usovite-type Ba2CaCuFe2F14 by r2SCAN+U -> ΔHf -3.28 eV/atom
Nb2CoAl4 (space group Cm) by DFT-HSE06 -> ΔHf -0.33 eV/atom